First-principles data

According to r2SCAN meta-GGA, NdPd₂Ge₂ (I4/mmm, no. 139) has a unit-cell volume (10 atoms) of 188.7 Å³.
At the r2SCAN meta-GGA level, KSrNpO4 (I4mm) shows a unit-cell volume of 242.5 Å³, a number of formula units Z of 2 and a volume per atom of 17.32 Å³.
At the r2SCAN meta-GGA level, Na3LaMo4O12 (Im-3) shows a unit-cell volume (Z = 2) of 468.0 Å³.
According to r2SCAN meta-GGA, Ba2Mn2SbAsF2 (P4/nmm) has a unit-cell volume of 372.3 Å³ and a number of atoms in the cell of 16.
According to EAM (force field), CoAl₇ (P-6m2, no. 187) (remark: doubtful: it relaxed to a cell whose proportions differ from the given one's by over 8%) has a unit-cell volume of 128.7 Å³ and a number of formula units Z of 1.
According to r2SCAN meta-GGA, Co₅Ga₃ (P4/mmm, no. 123) has a unit-cell volume of 93.52 Å³ and a number of formula units Z of 1.
According to r2SCAN+rVV10, Rb5CuSb2 (R-3m) has a unit-cell volume (hexagonal axes) of 931.4 Å³, a number of formula units Z of 3 and a volume per atom of 38.81 Å³.
According to r2SCAN+D3(BJ), InSiS3 (P-31m) has a unit-cell volume (10 atoms) of 217.8 Å³.
At the MACE-MPA-0 (machine-learned potential) level, MoSi₅C₆ (P3m1, no. 156) shows a unit-cell volume (Z = 1) of 130.5 Å³ and a volume per atom of 10.87 Å³.
At the DFT (PBEsol) level, LiNbCoAl (P4₂/mmc, no. 131) shows a unit-cell volume (Z = 2) of 104.6 Å³.
According to CHGNet 0.3.0 (machine-learned potential), Ta₃W (P2/m, no. 10) has a unit-cell volume (Z = 1) of 70.67 Å³.
At the r2SCAN meta-GGA level, RbScF₄ (Ima2, no. 46) shows a unit-cell volume of 1300 Å³ and a number of atoms in the cell of 72.
According to r2SCAN meta-GGA, Ba₃ScTi₂O₉ (P-3m1, no. 164) has a unit-cell volume of 200.7 Å³, a number of atoms in the cell of 15 and a volume per atom of 13.38 Å³.
At the r2SCAN+rVV10 level, YAlCl (P-3m1, no. 164) shows a unit-cell volume of 149.4 Å³ and a number of formula units Z of 2.
At the revPBE level, WMoSiN (Pmm2, no. 25) shows a unit-cell volume of 52.27 Å³, a number of atoms in the cell of 4 and a volume per atom of 13.07 Å³.
At the TM level, HfIrSi₂ (Pmn2₁, no. 31) shows a unit-cell volume of 119.2 Å³ and a number of atoms in the cell of 8.